Computed values

At the r²SCAN-L level, VPt (space group P4/nmm) shows a volume of the conventional unit cell of 58.70 Å³ and a number of formula units Z of 2.